Calculated properties

compound; symmetry; case; method; remark; result
AsBiSe3; P2_1/m; -; r²SCAN+rVV10; -; bulk modulus B 26.1 GPa
RhC4N2H4Br2; Cmmm; -; PBEsol+DMFT; -; "long-time d-shell moment in the paramagnet (maximum over sites) 0.782 Bohr magnetons; largest instantaneous d-shell magnetic moment 1.244 Bohr magnetons"
CsScS2; P63/mmc; -4.5% uniaxial strain along [1-100]; r2SCAN meta-GGA; -; mean atomic volume 25.3 Å3/atom
Mg2Pd9Rh; P4/mmm; -; r2SCAN meta-GGA; -; "Vzz(Mg) 0.05 ×10²¹ V/m²; EFG asymmetry parameter η at the Mg site 0.00; magnitude of e²qQ/h at the Mg site 0.263 MHz; Mg NQR frequency ν_NQR (highest line) 0.079 MHz; Vzz(Rh) -1.24 ×10²¹ V/m²; EFG asymmetry parameter η at the Rh site 0.00"
TiW7; P4/mmm; -; r2SCAN meta-GGA; -; energy below which phonons contribute half of the electrical resistivity at 77 K 20 meV
V2CoIr2CuAl2; P-4m2; -; r2SCAN meta-GGA; -; "average QTAIM atomic volume of V 9.3 Å³; average QTAIM atomic volume of Co 13.2 Å³; average QTAIM atomic volume of Ir 24.9 Å³; average QTAIM atomic volume of Cu 12.9 Å³; average QTAIM atomic volume of Al 5.2 Å³"
Ca3Cd3CoO8; R-3m; -; r²SCAN+U; -; "electron effective mass mn* (density of states) 1.6 mₑ; CB effective density of states at 300 K 5.2e+19 cm^-3; energy offset of the next same-spin conduction band 0.22 eV; hole mass 1.4 mₑ; valence band DOS mass 2.8 mₑ; valence band effective density of states Nv at 300 K 1.2e+20 cm^-3"
AuGaHfPd; F-43m; -; r2SCAN meta-GGA; -; "imaginary dielectric function ε2 (interband only) at 3 eV 9.3; imaginary dielectric function ε2 (interband only) at 5 eV 13"
Cu6PbPt; P-6m2; -; DFT (PBEsol); -; formation energy per atom 0.05 eV per atom
lanthanum cobalt oxide; P-1; -; r2SCAN meta-GGA; -; cohesion energy 5.99 eV per atom
perovskite terbium scandate; -; -; r2SCAN meta-GGA; -; "electron effective mass mn* (density of states) 3.9 mₑ; CB effective density of states at 300 K 1.9e+20 cm^-3; energy of the next conduction band above the lowest one 0.02 eV; hole mass 1.6 mₑ; valence band DOS mass 2.1 mₑ; valence band effective density of states Nv at 300 K 7.7e+19 cm^-3"
C2H6Cl5TaTe; Cmc21; -; r²SCAN+D3(BJ); doubtful; electron band mass 5.15 mₑ
Y4CuAg3; P4/mmm; -; r2SCAN meta-GGA; -; "imaginary dielectric function ε2 (interband only) at 3 eV 5.6; imaginary dielectric function ε2 (interband only) at 5 eV 6.2"
La3YbCu2O8; P4mm; -; HSE06 hybrid DFT; -; calculated smallest direct gap 2.59 eV
ordered Rb0.5Li0.5PuSe2; Cmcm; -; r²SCAN+rVV10 shifted to the HSE06 gap; -; "RI at 589 nm (along a) 2.56; refractive index at 589 nm for light polarized along b 2.41; refractive index at 589 nm for light polarized along c 2.56"
yttrium orthovanadate; Cmcm; -; DFT (PBEsol); -; lowest Γ-point phonon frequency excluding acoustic modes (imaginary reported as negative) 69.52 cm^-1
double perovskite Ba2CaIrO6; -; (100)-oriented surface; r2SCAN meta-GGA; may be polar; surface energy 1.15 J m-2
CrN5Nb4; I4/m; -; MACE-MPA-0 (machine-learned potential); -; mean atomic volume 10.7 Å3/atom
Rb2S2SeSn; C2/m; -; r²SCAN+rVV10; -; formation energy per atom -1.10 eV per atom
K3MnPu2S6; C2/m; -; r²SCAN+rVV10; -; "Mn atomic magnetic moment μ(Mn) 4.43 Bohr magnetons; Pu atomic magnetic moment μ(Pu) 4.42 Bohr magnetons"
CsK3Zn2H8; P-3m1; -; r2SCAN meta-GGA; -; r²SCAN bandgap excluding SOC 3.16 eV
As2FeIrSr; I-4m2; 193Ir Mössbauer spectroscopy; r2SCAN meta-GGA; -; isomer shift at Ir nuclei with respect to a metallic Ir absorber -0.55 mm/s
AlCo2YZr; Imm2; -; r2SCAN meta-GGA; -; bulk modulus 107 GPa
Ca5SeS4; C2/m; at 300 K; r2SCAN meta-GGA; -; "100 × F_cubic/F_harmonic at classical thermal displacements 17; 100 × τ_4ph⁻¹/τ_total⁻¹ for heat-carrying modes 10; tunnelling contribution as a percentage of thermal conductivity 3"